amorphous GeSbS (atomic ratio Ge:Sb:S = 31:11:58) was studied in r2SCAN+rVV10 (remark: a learned potential made the glass), where its harmonic heat capacity at 100 K equals 0.255 J/g·K, its harmonic heat capacity at 150 K equals 0.329 J/g·K, its harmonic heat capacity at 200 K equals 0.372 J/g·K, its harmonic heat capacity at 250 K equals 0.398 J/g·K, its harmonic heat capacity at room temperature equals 0.414 J/g·K and its harmonic heat capacity at 400 K equals 0.432 J/g·K.
tetragonal AgCu2NbSe4 (space group P-42m) was studied in HSE, where its optical permittivity ε_opt equals 6.01, its refractive index equals 2.45, its birefringence magnitude equals 0.115, its R (below Eg) equals 0.177 and its electronic polarisability equals 28.8 Å³ per formula unit.
orthorhombic Nb2WCo4Ag (space group Pmmm) (-3% uniaxial strain along [100]) was studied in r²SCAN, where its density of electronic states g(E) within roughly 0.2 eV on either side of the Fermi level equals 0.861 states/eV per atom, its strain energy equals 5.921 meV per atom and its uniaxial stress σ (positive in tension) equals -4.456 GPa.
Within r2SCAN+SOC, holes in ZrMoO5 (space group C2/c) is found to have a thermoelectric power (TEP) at room temperature with doping of 1e+18 per cubic centimetre of 690 μV/K, a thermoelectric power (TEP) at room temperature with doping of 1e+19 per cubic centimetre of 492 μV/K, a thermoelectric power (TEP) at room temperature with doping of 1e+20 per cubic centimetre of 293 μV/K and a thermoelectric power (TEP) at room temperature with doping of 1e+21 per cubic centimetre of 84 μV/K.
monoclinic CrZr2Se4 (space group C2/m) was studied in r²SCAN, where its incompressibility equals 58 GPa.
Within r²SCAN, hexagonal Cu3Ta7O19 (space group P6_3/m) is found to have a volume of 12 Å³/atom.
Within r²SCAN, the (332) facet of tetragonal ditantalum silicide (space group I4/mcm) is found to have an E_surf of 2.8 J/m^2.
Within r²SCAN, tetragonal Sc2TiN3 (space group I4/mmm) is found to have a phonon-limited resistivity along the most conductive direction at room temperature of 14.80 micro-ohm cm.
Within r²SCAN, layered lithium niobite (at 600 K) is found to have a lattice thermal conductivity along the a axis of 12 W/(m K), a κL along b of 12 W/(m K) and a phonon thermal conductivity parallel to c of 2.5 W/(m K).
The (010) facet of orthorhombic SrB4S7 (space group Pmn2_1) (terminated by 2 S, with SrB2S beneath) was studied in r²SCAN, where its shift of the outer S atoms toward the vacuum, relative to the slab midplane equals -0.02 Å.
Within r²SCAN, monoclinic NiSc6Se5 (space group C2/m) is found to have an elastic stiffness constant C44 of 55.2 GPa, an elastic stiffness constant C55 of 55.0 GPa, an elastic stiffness constant C66 of 50.9 GPa, an elastic stiffness constant C15 of -7.4 GPa, an elastic stiffness constant C25 of 7.1 GPa and an elastic stiffness constant C35 of -1.6 GPa.
monoclinic Cu(IO3)2·2H2O (space group P2_1/c) was studied in r2SCAN+rVV10, where its elastic stiffness constant C11 equals 66.1 GPa, its elastic stiffness constant C12 equals 19.4 GPa, its elastic stiffness constant C13 equals 28.3 GPa, its elastic stiffness constant C22 equals 40.7 GPa, its elastic stiffness constant C23 equals 29.3 GPa and its elastic stiffness constant C33 equals 77.2 GPa.